Simulation summary

Q: What does r2SCAN give for Th2TaNbN6 (P21/c)?
A: The principal component of the electric field gradient at the thorium site is -30.3 ×10²¹ V/m², the quadrupole asymmetry parameter for thorium is 0.43, the Th NQCC (absolute value) is 2276 MHz, the frequency of the uppermost Th NQR line is 660 MHz, the principal component of the electric field gradient at the tantalum site is 7.96 ×10²¹ V/m² and the quadrupole asymmetry parameter for tantalum is 0.84.

Q: What does PBEsol give for the (010) surface of eta-AuSn4 (Ccce) (11.8 Å film)?
A: The work function Φ is 4.07 eV.

Task: estimate the r2SCAN result for Er₃O₂F₅ (Pnma).
Answer: second-order elastic constant C44 33.6 GPa, second-order elastic constant C55 82.0 GPa and second-order elastic constant C66 57.4 GPa

Task: estimate the MACE-MPA-0 (machine-learned potential) result for NaSbSe₂ (R3̄m) (using the NaGdSe₂ cell parameters).
Answer: lowest Γ-point phonon frequency excluding acoustic modes (imaginary reported as negative) 60.68 cm⁻¹

Task: estimate the r2SCAN result for TiTa14Nb (Cmmm).
Answer: resistivity–mean free path product along the worst axis 7.58 ×10⁻¹⁶ Ω m²

Task: estimate the r2SCAN with HSE06 band edges result for palladium(IV) fluoride (PdF₄) (Fdd2) (remark: only lower bounds).
Answer: p-type doping limit above the VBM -0.88 eV and E_C − E_F at the n-type dopability limit -0.68 eV

Q: What does r2SCAN+U give for NiHf₂O₅ (Cc)?
A: The net magnetization is 0.00 μB per atom.

Task: estimate the r2SCAN result for Ca₃Al₃SbSi₂O₁₄ (P321) (remark: signs depend on the cell's orientation).
Answer: second-order non-linear optical coefficient d11 -0.93 pm/V

Task: estimate the r2SCAN result for NbRhPt₃ (Cmcm).
Answer: lightness (L*) 84, CIELAB red-green coordinate a* -1, CIELAB b* -1 and C*_ab 1

Q: What does r2SCAN+rVV10 give for Sb₂TeI (R3̄m)?
A: The volume is 35.2 Å^3/atom.

Task: estimate the r2SCAN+rVV10 result for LaYNiS₅ (C2/m).
Answer: calculated density 4.51 g/cm3, energy relative to competing phases 72 meV/atom, E_coh per atom 5.27 eV atom⁻¹ and N(E_F) 0.02 per eV per atom

Task: estimate the r2SCAN+rVV10 result for Tl₂CdSnSe₄ (I4̄2m).
Answer: principal component of the electric field gradient at the selenium site 25.3 ×10²¹ V/m² and quadrupole asymmetry parameter for selenium 0.49

Q: What does r2SCAN give for MgGaAlTe3Se (P1)?
A: The valence band edge slope dE_v/dT at 300 K with fixed lattice parameters is 0.40 meV/K, the fixed-lattice zero-point renormalisation of the valence band edge is 56 meV and the VBM renormalization at 300 K without thermal expansion is 145 meV.

Q: What does r2SCAN give for CaIrInSn (C2/m)?
A: The Drude plasma frequency is 4.41 eV, the rms electron group velocity at E_F is 6.39 ×10⁵ m/s, the product of electrical resistivity ρ and carrier mean free path λ is 16.8 ×10⁻¹⁶ Ω m², the lowest free-carrier plasma energy is 3.31 eV, the ħω_p (max) is 5.17 eV and the resistivity × MFP along the best axis is 12.4 ×10⁻¹⁶ Ω m².

Task: estimate the r2SCAN result for ZrTi2Pd4Sb4 (I-42m).
Answer: 4d orbital population per Zr atom (occupied states) 3.0, occupied Zr 4d band center relative to the valence band maximum -2.32 eV, 3d orbital population per Ti atom (occupied states) 2.8, occupied Ti 3d band center relative to the valence band maximum -1.75 eV, 4d orbital population per Pd atom (occupied states) 9.2 and occupied Pd 4d band center relative to the valence band maximum -3.82 eV

Task: estimate the r2SCAN+rVV10 result for Ba₆Bi₂NS (Fm3̄m).
Answer: Drude plasma frequency 2.35 eV, rms electron group velocity at E_F 4.10 ×10⁵ m/s and product of electrical resistivity ρ and carrier mean free path λ 37.9 ×10⁻¹⁶ Ω m²